| compound | space group | system | method | remark | energy relative to the unstrained structure [meV atom⁻¹] | uniaxial normal stress (compression negative) [GPa] |
|---|---|---|---|---|---|---|
| CrAl3 | I4/mmm, tetragonal | -1% strain applied along the [001] axis | LDA | not the ground state | 0.762 | -1.744 |
| hexagonal perovskite BaNiO3 | - | -3% strain applied along the [0001] axis | SevenNet-0 (machine-learned potential) | - | 6.874 | -5.371 |